{"formula": "Rb2Ba2Pt", "sg": "R-3m", "xc": "r²SCAN+rVV10", "volume of the unit cell (hexagonal axes, Z = 3) [Å³]": 890.1}
{"formula": "δ′-LiAl3", "xc": "DFT-LDA", "volume of the unit cell (4 atoms) [Å³]": 62.64}
{"formula": "Ga5ScN6", "sg": "Cm", "xc": "GFN1-xTB (tight binding)", "volume of the unit cell [Å³]": 296.0, "number of formula units Z": 2, "volume per atom [Å³]": 12.34}
{"formula": "H4CoO2Br2", "sg": "C2/m", "xc": "GGA-PBEsol", "remark": "doubtful: the cells may differ in a second way, such as a distortion that only some of them made, so their differences needn't come from the stated change", "volume of the unit cell (18 atoms) [Å³]": 257.1}